First-principles data

Task: estimate the DFT (PBEsol) result for CuGe2Te3 [Imm2].
Answer: volume of the conventional unit cell 284.2 Å³ and number of atoms in the cell 12

Task: estimate the DFT-LDA result for Ca3AsBr3 [Pm-3m].
Answer: volume of the conventional unit cell (Z = 1) 192.5 Å³

Task: estimate the SevenNet-l3i5 (machine-learned potential) result for B2 RuNb [Pm-3m].
Answer: volume of the conventional unit cell (2 atoms) 32.36 Å³

Task: estimate the DFT-LDA result for HfNi4Hg [F-43m].
Answer: volume of the conventional unit cell (Z = 4) 301.9 Å³

Q: What does r2SCAN meta-GGA give for BaCa2Ga2 [I4/mmm]?
A: The volume of the conventional unit cell (Z = 2) is 327.3 Å³ and the volume per atom is 32.73 Å³.

Task: estimate the vdW-DF3-opt2 result for Ti8Mo2NiPt [I4/mmm].
Answer: volume of the conventional unit cell 370.7 Å³ and number of formula units Z 2

Task: estimate the r2SCAN meta-GGA result for AgCu2VTe4 [P-42m].
Answer: volume of the conventional unit cell 223.0 Å³ and number of atoms in the cell 8

Q: What does r2SCAN meta-GGA give for CdBe2HgTe4 [I-42m]?
A: The volume of the conventional unit cell is 456.8 Å³ and the number of atoms in the cell is 16.

Q: What does DFT (PBEsol) give for Sn4S3Te [Amm2]?
A: The volume of the conventional unit cell is 410.3 Å³ and the number of atoms in the cell is 16.

Task: estimate the PET-OMat-S (machine-learned potential) result for LuInSc2Tl4Se8 [C2/m].
Answer: volume of the conventional unit cell (Z = 2) 882.4 Å³ and volume per atom 27.57 Å³

Q: What does mBEEF give for YCo [Cmcm]?
A: The volume of the conventional unit cell is 160.2 Å³ and the number of atoms in the cell is 8.

Q: What does PET-MAD-S 1.6 (machine-learned potential) give for CdSe [R3m]?
A: The volume of the conventional unit cell (hexagonal axes, 18 atoms) is 519.4 Å³.

Q: What does HSE06+D3 give for Bi8Te9S3 [Pm]?
A: The volume of the conventional unit cell is 665.7 Å³ and the number of formula units Z is 1.

Task: estimate the HSE06+D3(BJ) result for Cu2SnCl6 [R3].
Answer: volume of the conventional unit cell (hexagonal axes) 607.3 Å³, number of atoms in the cell 27 and volume per atom 22.49 Å³

Q: What does BEEF-vdW give for C3IN [P21/m]?
A: The volume of the conventional unit cell (Z = 2) is 251.8 Å³ and the volume per atom is 25.18 Å³.

Q: What does r2SCAN+SOC give for InGa5P5Sb [P3m1]?
A: The volume of the conventional unit cell (Z = 1) is 269.8 Å³ and the volume per atom is 22.48 Å³.